Simulation summary

| compound | symmetry | method | result |
|---|---|---|---|
| Ca2PbSb2 | Immm | BEEF-vdW | volume of the unit cell 315.9 Å³; number of formula units Z 2 |
| Rb2PbCl4 | C2/m | PBEsol | volume of the unit cell (14 atoms) 444.3 Å³ |
| Cr3C2 | Pnma | rev-vdW-DF2 | volume of the unit cell (20 atoms) 173.2 Å³; volume per atom 8.660 Å³ |
| HfAgRbTeSeS | P21/m, No. 11 | r²SCAN+rVV10 | volume of the unit cell (12 atoms) 321.1 Å³; volume per atom 26.76 Å³ |